Crystal & Space group & Case & Theory & Result \\
\hline
C₂₆H₂₀CoN₁₀S₂ & C2/m & - & HSE06 hybrid DFT & calculated minimum vertical gap between the valence and conduction bands 3.62 eV \\
Ca₂BaSeO₆ & R-3 & (0001) biaxial strain, ε = +2% & r2SCAN meta-GGA & energy difference ΔE with respect to the unstrained lattice 8.229 meV atom⁻¹; average of the two in-plane principal stresses (tension taken as positive) 4.463 GPa \\
TeSe2 & R-3m & - & r2SCAN+rVV10 & formation enthalpy 0.00 eV atom⁻¹ \\
La₆SbO₁₂ & R-3 & - & r2SCAN meta-GGA & formation enthalpy -3.25 eV atom⁻¹ \\